{"formula": "cubic Ti₂CoPb", "sg": "#216", "xc": "PBEsol", "bulk modulus B0 [GPa]": 135}
{"formula": "Ni2SnTe2", "sg": "P63/mmc", "xc": "r2SCAN+rVV10", "dip position in the reflection spectrum [nm]": 620, "reflectance at the dip [%]": 46}
{"formula": "orthorhombic VCoB₂", "sg": "#62", "xc": "r²SCAN", "size of the Co NMR quadrupolar coupling CQ [MHz]": 20.5, "max. NQR freq. (Co) [MHz]": 4.39}
{"formula": "orthorhombic BaTm₂O₄", "sg": "#62", "xc": "r²SCAN", "ion-clamped dielectric constant": 3.99, "ionic permittivity": 13.0, "optical refractive index": 2.00, "n_max − n_min": 0.025, "sub-bandgap reflectance": 0.111, "αe [Å³ per formula unit]": 12.4}
{"formula": "tetragonal Y₂Rh₅Zn₂Ga", "sg": "#127", "xc": "r²SCAN", "enthalpy of formation [eV per atom]": -0.66}
{"formula": "orthorhombic Ti₃Zn₂NiInAl₂", "sg": "#38", "xc": "PBEsol", "softest optical mode frequency at q = 0 (negative if unstable) [cm^-1]": 102.8}
{"formula": "tetragonal Ba₂OTe", "sg": "#129", "case": "thulium atom occupying a barium lattice site (Tm_Ba), at (0.75, 0.25, 0), Wyckoff 2a", "xc": "r2SCAN+rVV10 with HSE06 band edges", "remark": "4f levels left out", "transition level ε(1+/0) measured down from the CBM [eV]": 0.02}
{"formula": "orthorhombic RbBi(SCN)₄", "sg": "#18", "xc": "r²SCAN", "remark": "signs depend on the cell's orientation", "d14 (SHG) [pm/V]": 5.39}
{"formula": "rhombohedral CaCuF₆", "sg": "#148", "case": "-1.6% equibiaxial strain in (0001)", "xc": "r2SCAN+D3(BJ)-ATM", "net magnetization [Bohr magnetons per atom]": 0.12}
{"formula": "monoclinic Sr₄Cu₂Au₅", "sg": "#10", "xc": "r²SCAN", "Re εr at 633 nm wavelength": -4.3, "optical dielectric constant (imaginary part, 633 nm)": 12}
{"formula": "orthorhombic La₅Sn₄", "sg": "#62", "xc": "r²SCAN", "lanthanum 5d density of states at the Fermi energy per eV per lanthanum atom": 0.44, "lanthanum 4f density of states at the Fermi energy per eV per lanthanum atom": 0.029, "tin 5s density of states at the Fermi energy per eV per tin atom": 0.008, "tin 5p density of states at the Fermi energy per eV per tin atom": 0.10}
{"formula": "monoclinic Ca₄YO(BO₃)₃", "sg": "#8", "case": "300 K", "xc": "r²SCAN", "heat capacity at constant volume (Cv) [MJ/(m³ K)]": 2.30}